Simulation summary

Crystal, Space group, System, Functional, Result
WSeS, P-3m1, temperature: 300, Boltzmann equation in r2SCAN+D4, "orientation-averaged phonon thermal conductivity at 300 K from r²SCAN Boltzmann transport calculations 73.22 W m⁻¹ K⁻¹; 300 K lattice thermal conductivity (LTC) in the lowest-κ direction from r2SCAN Boltzmann transport calculations 0.85 W m⁻¹ K⁻¹; lattice thermal conductivity anisotropy κ_max/κ_min at 300 K (dispersion-corrected r2SCAN) 129.3; r2SCAN+vdW average phonon linewidth-to-frequency ratio at 300 K 0.2 %; proportion of κL due to wave-like phonon tunnelling at 300 K (Boltzmann equation, r2SCAN) 0.00 %"
CeTi2O6, C2/c, -, r2SCAN, C44 79.9 GPa; C55 76.4 GPa; C66 42.5 GPa; C15 -23.1 GPa; C25 -17.7 GPa; C35 -53.2 GPa
orthorhombic Y3VB7, Cmcm, -, r2SCAN, modulus of rigidity 148 GPa; elastic modulus 343 GPa; Poisson's coefficient ν 0.16; crystal density 5.06 g/cm³; incompressibility K 166 GPa; universal elastic anisotropy (AU) 0.08
CsAg2MnBr8, P-1, -, HSE06, largest unsigned sphere-projected magnetic moment among manganese sites 4.53 μB